DFT results

Within HSE, BeAg2GeTe3Se [P1] is found to have a longest distance from Ag to its first shell of neighbours of 2.821 Å.
Ag$_{2}$SiO$_{3}$ [P2$_{1}$2$_{1}$2$_{1}$, #19] (+0.75% (001) biaxial strain) was studied in r²SCAN, where its longest distance from Ag to its first shell of neighbours equals 2.917 Å and its strain normal to the (001) plane equals -1.304 %.
Within r²SCAN, LiAgAl$_{2}$Sn$_{2}$Se$_{8}$ [Imm2, #44] (+0.5% [001] uniaxial strain) is found to have a longest distance from Ag to its first shell of neighbours of 2.614 Å and a mean transverse strain of -0.191 %.